Simulation summary

* CoNiAl2 (P4/mmm): LDA (remark: doubtful: it includes the strain energy of another functional's geometry) formation enthalpy -0.65 eV/atom
* W7MoSe16 (P-6m2), point defect Mo_W, 3j site at (0.5, 0.5, 0), most favorable growth conditions for the defect: r2SCAN+rVV10 with HSE06 band edges defect formation energy of the 0 charge state for EF at the valence band edge -0.02 eV
* BaPd2S4 (P21/m), at 300 kelvin: r2SCAN heat-carrier mean free path (median) 30 nm, median group velocity of heat-carrying phonons 2.0 km s⁻¹, τ_median of heat-conducting phonons 14 ps
* Pb2Ti4O9F2 (C2/m): r2SCAN elastic constant C11 200 GPa, elastic constant C12 103 GPa, elastic constant C13 81.0 GPa, elastic constant C22 286 GPa, elastic constant C23 103 GPa, elastic constant C33 164 GPa
* Pd2Au2Al (I4/mmm): r2SCAN shear modulus G 39.2 GPa, elastic modulus 109 GPa, Poisson's coefficient ν 0.39, mass per unit volume 13.5 g/cm3, K 163 GPa, universal anisotropic index 0.78
* Nb2B3(1 3 1) surface (Cmcm): r2SCAN surface energy σ 2.56 J/m^2
* lithium trihydrogen selenite (Pc), p-type transport: r2SCAN+SOC 300 K Seebeck coefficient when doped to 1e+18 carriers per cubic centimeter 640 μV K⁻¹, 300 K Seebeck coefficient when doped to 1e+19 carriers per cubic centimeter 442 μV K⁻¹, 300 K Seebeck coefficient when doped to 1e+20 carriers per cubic centimeter 251 μV K⁻¹, 300 K Seebeck coefficient when doped to 1e+21 carriers per cubic centimeter 100 μV K⁻¹
* pyrochlore La2Sn2O7(100) with an orthorhombic perovskite SrRuO3(101) overlayer: r2SCAN+rVV10 shortest film–substrate distance 1.95 Å, interfacial dipole shift -1.37 eV